Q: What does r2SCAN+rVV10 give for tetragonal CuBa2 (I4/mmm, #139)?
A: The partial DOS of Ba 5d states at EF per eV and Ba atom is 0.83 and the partial DOS of Cu 3d states at EF per eV and Cu atom is 0.058.

Task: estimate the HSE result for Ca2MgV2O8·2H2O (P-1).
Answer: calculated band gap 5.35 eV

Q: What does r2SCAN+rVV10 give for a monoclinic AgSbS2(1 1 0) slab (C2/c, #15)?
A: The E_surf is 0.46 J/m2.

Task: estimate the r2SCAN+rVV10 result for tetragonal NiHfAs2 (P4_2/mmc, #131).
Answer: volume 16.9 Å3/atom

Q: What does r²SCAN give for NaAg2AlF8 (C2/m)?
A: The hole effective mass along b is 3.3 mₑ and the mh* (8° from c*) is 12 mₑ.

Q: What does HSE give for Ac2PuN4 (I4/mmm)?
A: The calculated Eg^dir is 0.86 eV.

Q: What does r2SCAN+U give for hexagonal Fe3Li2SbO8 (P6_3mc, #186)?
A: The electron effective mass is 3.90 mₑ.

Q: What does r²SCAN give for tetragonal In12ScSr3 (P4/mmm, #123)?
A: The real relative permittivity (n² − k²) at 633 nm is -22 and the imaginary part of the dielectric function at 633 nm is 17.

Task: estimate the PET-OMat-S+D3(BJ) (machine-learned potential) result for orthorhombic Ba4SeSH4 (Cmmm, #65).
Answer: bulk elastic modulus 36 GPa

Q: What does r2SCAN+rVV10 give for triclinic C13H14O4 (P-1, #2)?
A: The elastic constant C24 is 1.3 GPa, the elastic constant C25 is 3.2 GPa, the elastic constant C26 is -2.9 GPa, the elastic constant C34 is 0.1 GPa, the elastic constant C35 is 1.0 GPa and the elastic constant C36 is -0.3 GPa.

Task: estimate the r²SCAN result for rhombohedral Pt9Mg2Y (R-3m, #166).
Answer: plasma frequency 3.75 eV, r.m.s. Fermi speed 3.75 ×10⁵ m/s, ρ·λ 14.9 ×10⁻¹⁶ Ω m², lowest plasma frequency ωp 2.59 eV, ħω_p (max) 4.21 eV and resistivity × MFP along the best axis 12.8 ×10⁻¹⁶ Ω m²

Q: What does r2SCAN + SOC give for monoclinic ordered Mg0.5Cd0.5O (Cm, #8)?
A: The undoped Seebeck coefficient α at 900 K (scattering rate ∝ DOS) is -778 μV K⁻¹.